Computed values

With r²SCAN+rVV10, we obtain for strontium tin hydride (Sr3SnH2) (Cmcm) a mean electron effective mass of 0.26 electron masses.
With r2SCAN, we obtain for manganese rhodium vanadium selenide (MnRhVSe4) (P1) a mean electron effective mass of 0.68 electron masses.
With r2SCAN, we obtain for ZnSn2O2(PO4)2 (Fdd2) a mean electron effective mass of 0.43 electron masses.
Calculations on Mg2PbSiPAs3 (P1) with r2SCAN yield a mean electron effective mass of 0.34 electron masses.
Calculations on Ga2SnBr6 (R3) with r²SCAN+rVV10 yield a mean electron effective mass of 0.85 electron masses.
Calculations on claudetite II (arsenic trioxide) (P2_1/c) with r²SCAN+rVV10 yield a mean electron effective mass of 1.00 electron masses.
Calculations on Al4InGaP4As2 (Cm) (+4.5% uniaxial strain along [001], other dimensions held) with PBEsol (remark: doubtful) yield a mean electron effective mass of 0.34 electron masses.
With r2SCAN, we obtain for plutonium vanadium oxide (PuVO5) (C2/c) a mean electron effective mass of 12.00 electron masses.
With r2SCAN, we obtain for Ag2PbMo2O8 (R-3m) (remark: doubtful) a mean electron effective mass of 1.56 electron masses.
Calculations on potassium copper vanadium chloride (KCu2VCl8) (P-1) with r²SCAN+rVV10 yield a mean electron effective mass of 6.40 electron masses.
Calculations on strontium lanthanum silver selenide (SrLaAgSe3) (Cmcm) with r2SCAN yield a mean electron effective mass of 0.94 electron masses.
Calculations on sodium promethium holmium selenide (Na3Pm2HoSe6) (C2/m) with r²SCAN+rVV10 yield a mean electron effective mass of 0.49 electron masses.
With MS1, we obtain for PNBr2 (Cmc2_1) (remark: doubtful) a mean electron effective mass of 1.61 electron masses.
Calculations on AgGa3AsPSe2 (P1) with r2SCAN yield a mean electron effective mass of 0.09 electron masses.
With r²SCAN+rVV10, we obtain for RbNaPuS3 (P21/m) a mean electron effective mass of 13.00 electron masses.
With r2SCAN, we obtain for strontium copper sulfide (Sr2Cu2S3) (C2/m) a mean electron effective mass of 0.47 electron masses.
Calculations on lithium cerium sulfide (LiCe5S8) (I-4) with r2SCAN yield a mean electron effective mass of 18.00 electron masses.
With HSE06, we obtain for CdMg7S6Se2 (P3m1) ((0001) in-plane biaxial strain of +3%, no out-of-plane cell relaxation) a mean electron effective mass of 0.27 electron masses.
With r2SCAN, we obtain for wurtzite-stannite copper zinc germanium sulfide (Pmn2_1) a mean electron effective mass of 0.19 electron masses.
With r²SCAN+rVV10, we obtain for AgBiSBr2 (Cmcm) a mean electron effective mass of 0.33 electron masses.
Calculations on RbNdTeSe (R3m) with r²SCAN+rVV10 yield a mean electron effective mass of 0.52 electron masses.
Calculations on sodium platinum neptunium oxide (NaPtNpO6) (P-31c) with r2SCAN yield a mean electron effective mass of 47.00 electron masses.
Calculations on C13H13N3OS (P2_1) with r²SCAN+rVV10 yield a mean electron effective mass of 17.00 electron masses.
Calculations on SrNiOS (P4/nmm) with r2SCAN yield a mean electron effective mass of 1.60 electron masses.